Simulation summary

compound & space group & functional & E$_{form}$ [eV atom⁻¹] \\
\hline
Mg$_2$CdSn$_2$S$_5$ & R3m, #160 & PBEsol & -0.85 \\
Li2IrSn & F-43m & r2SCAN+rVV10 & -0.41 \\
FeIr$_5$ & Cm, #8 & r2SCAN & -0.03 \\
Ca3Mg4 & I4/mmm & r2SCAN & -0.04 \\